Computed values

compound & symmetry & theory & remark & result \\
\hline
monoclinic WO₃ & Cc, No. 9 & r2SCAN & - & self-trapping energy EST for electrons 0.30 eV; energy of the self-trapped electron level below the conduction band edge 0.87 eV \\
zircon (ZrSiO₄) & - & r2SCAN & - & self-trapping energy EST for electrons 0.57 eV \\
cubic NbNa₃O₄ & I4̄3m, No. 217 & r2SCAN & - & self-trapping energy EST for electrons 0.74 eV; energy of the self-trapped electron level below the conduction band edge 1.83 eV; Nb-site electron polaron level below the conduction band edge 1.83 eV \\
monoclinic ordered Ta₀.₅Nb₀.₅ON & C2/m, No. 12 & r2SCAN & no self-trapped carrier was found & self-trapping energy EST for electrons 0.00 eV; energy gain from electron self-localization on a metal or metalloid atom 0.00 eV \\